Within rev-vdW-DF2, monoclinic BiSnTe3 (P21/m, no. 11) is found to have a volume of 33.2 Å³ per atom.
CaSc5Zn6 (Immm) was studied in r²SCAN, where its mean interband ε2 from 800 to 2500 nm equals 17.
PbSnSSe (R3m) (at 2 GPa) was studied in r²SCAN, where its change in volume equals -3.934 %.
monoclinic IrCs2Te3O12 (C2/m, no. 12) was studied in HSE06, where its computed band gap equals 1.29 eV.